Simulation summary

crystal; method; interface energy E_int [J/m2]
CaSi on Si(110), with segregated N; r2SCAN; -0.02
interface between Gd5Si3 and Si (111), with segregated P; r2SCAN; -0.52
interface between Pt and AlAs (001); r2SCAN; -1.58
Er3Si5 on Si(001); r2SCAN; 0.94